Simulation summary

Compound	Space group	System	Method	Remark	Result
MgZr(PO4)2·4H2O	No. 2	-	r²SCAN	-	Mg rms displacement from equilibrium along a, ⟨u_a²⟩^(1/2), at 298 K 0.098 Å; u_rms(Mg) along b at 298 K 0.102 Å; rms displacement of Mg along c at 298 K 0.088 Å; Zr rms displacement from equilibrium along a, ⟨u_a²⟩^(1/2), at 298 K 0.071 Å; u_rms(Zr) along b at 298 K 0.076 Å; rms displacement of Zr along c at 298 K 0.076 Å
F6FrVZn	No. 74	-	r²SCAN+U	-	total magnetic moment per atom 0.00 μB/atom
HfLiNO	No. 59	-	GGA-PBEsol	-	theoretical minimum direct energy gap 1.894 eV
Pd2Sc3Zn4	No. 12	-	r²SCAN	-	N_3d(EF) of Sc in states/(eV·Sc atom) 1.09; N_4d(EF) of Pd in states/(eV·Pd atom) 0.17; N_3d(EF) of Zn in states/(eV·Zn atom) 0.010
Ti3N2S	P63/mmc	-	r²SCAN	-	mean Bader charge on titanium atoms 1.70 e; mean Bader charge on nitrogen atoms -1.86 e; mean Bader charge on sulfur atoms -1.37 e
MnO2Ru3Zn2Zr6	No. 166	-	r²SCAN	-	V/N 15.6 Å³/atom
yttrium digermanate (Y2Ge2O7)	No. 2	-	r²SCAN	-	E_hull 30 meV/atom; energy of cohesion 6.09 eV/atom; calculated density 5.12 g/cm^3
film of DyCl3(001) (Cmcm) on SrIn2P2(0001) (P63/mmc)	-	-	r²SCAN+rVV10	-	work of interfacial separation 0.485 J m⁻²; d_min (film–substrate) 2.67 Å; interface dipole barrier 0.478 eV
Cs5F10Nb3O10Ta2	No. 87	-	r²SCAN	-	formation energy per atom -3.17 eV/atom
C2ZnZr4	No. 63	-	r²SCAN	-	mean Bader charge on zirconium atoms 1.52 e; mean Bader charge on zinc atoms -1.68 e; mean Bader charge on carbon atoms -2.19 e
CdHgMg2Se4	No. 121	-	r²SCAN+rVV10	-	mean force-constant self-term for Mg 97 N/m; mean force-constant self-term for Hg 70 N/m; mean force-constant self-term for Cd 91 N/m; mean force-constant self-term for Se 114 N/m
R-3m GeSb2Te4(0001) on Pmna PdP2O6(210)	-	-	r²SCAN+rVV10 with HSE06 band edges	-	valence band discontinuity ΔEv (positive if higher in GeSb2Te4) 2.02 eV; conduction band discontinuity ΔEc (positive if higher in GeSb2Te4) -1.71 eV
AgBa2Ga4Si3	No. 115	-	r²SCAN	-	mean Bader basin volume V_Bader of Ba 25.4 Å3; mean Bader basin volume V_Bader of Ag 22.6 Å3; mean Bader basin volume V_Bader of Ga 19.1 Å3; mean Bader basin volume V_Bader of Si 23.2 Å3
La4InN	Cmcm	-	r²SCAN	-	number of electrons in occupied 5p states per In atom 2.2; band center ε_5p − EF of occupied In states -1.29 eV; number of electrons in occupied 2p states per N atom 3.8; band center ε_2p − EF of occupied N states -3.26 eV
NiGaBO4	Cmcm	-	r²SCAN+U	-	E_hull 93 meV/atom; calculated density 5.40 g/cm^3
La6S5Sb	No. 12	-	r²SCAN+rVV10	-	R at λ = 450 nm 26 %; R at λ = 550 nm 15 %; R at λ = 633 nm 17 %; R at λ = 650 nm 24 %
GeHf2N	No. 194	-	SevenNet-l3i5 (machine-learned potential)	-	V/N 15.2 Å³/atom
AsO3Y	No. 160	-	r²SCAN	-	√⟨u²⟩ per Cartesian component for Y at 298 K 0.091 Å; √⟨u²⟩ per Cartesian component for As at 298 K 0.106 Å; √⟨u²⟩ per Cartesian component for O at 298 K 0.119 Å
KBiCuCl6	C2	-	r²SCAN+rVV10 shifted to the HSE06 gap	-	n at 589 nm along the indicatrix axis 34° from the crystallographic c axis 1.82; refractive index at 589 nm for light polarized at 39° to a 1.94; RI at 589 nm (along b) 1.95
pyrite-type N2Si	-	+2.4% isotropic strain within the (001) plane	GFN1-xTB (tight binding)	-	V/N 8.0 Å³/atom
Mg3Pd12Te	No. 123	-	r²SCAN	-	number of electrons in occupied 4d states per Pd atom 9.4; band center ε_4d − EF of occupied Pd states -2.60 eV; number of electrons in occupied 5s states per Te atom 1.8; band center ε_5s − EF of occupied Te states -12.34 eV; number of electrons in occupied 5p states per Te atom 3.8; band center ε_5p − EF of occupied Te states -5.47 eV
Ir7Si4Y3	No. 12	-	r²SCAN	-	V/N 16.2 Å³/atom
FrK5Cl6	C2/m	-	r²SCAN+rVV10 shifted to the HSE06 gap	-	E_onset (direct absorption, α = 1/μm) 6.31 eV; theoretical offset of the absorption onset above the band gap 0.07 eV; E_onset (direct absorption, α = 10/μm) 7.07 eV; α_dir(589 nm) 0.00 per μm; η_max of an ideal 0.5 μm thick solar cell (direct transitions only) 0.0 %
B2NZr2	No. 166	-	r²SCAN	-	shear modulus μ 199 GPa; Young's modulus 472 GPa
a-Si0.68Y0.2B0.12OxNy (N/(N+O) = 0.6)	-	-	r²SCAN+rVV10	a learned potential made the glass	longitudinal elastic wave speed 7.27 km s⁻¹; vT 4.11 km s⁻¹
AlNbTe	No. 129	-	r²SCAN	-	theoretical E_gap 0.00 eV
Ag2DyTe4Tm	No. 35	-	r²SCAN+rVV10	-	effective electron mass in the c direction 0.36 m_e; effective mass of electrons along the crystallographic b axis 0.60 m_e; electron effective mass along a 1.6 m_e
Mg2O6PbZr	No. 146	+3% isotropic strain within the (0001) plane	GGA-PBEsol	doubtful	harmonic mean of the directional hole effective masses 1.160 m_e
Sn2Se3S	Pmn21	-	r²SCAN+rVV10	-	conduction-band effective mass 0.35 m_e
YAg3Cl7	Cm	-	r²SCAN+rVV10	-	nearest-neighbour Ag–Cl distance 2.52 Å; nearest-neighbour Y–Cl distance 2.62 Å
BN(0001) (P63/mmc) with a BaZrN2(001) (P4/nmm) overlayer	-	-	r²SCAN+rVV10 with HSE06 band edges	-	valence band discontinuity ΔEv (positive if higher in BaZrN2) 3.73 eV; conduction band discontinuity ΔEc (positive if higher in BaZrN2) 0.192 eV
(11-20) ClHNiO surface	No. 186	5.0 Å thick	HSE	-	CBM depth below vacuum 3.87 eV